Crystal & Symmetry & Theory & Computed energy gap [eV] \\
\hline
MgCdZn4Te6 & P3m1, #156 & DFT-HSE06 & 1.85 \\